formula; symmetry; method; p-type pinning level above the G0W0 valence band edge [eV]; E_CBM(G0W0) − E_F at the n-type doping limit [eV]
BiO2 (bismuth dioxide); C2/c; r2SCAN for the defects, against the other code's G0W0 band edges; 1.05; -0.26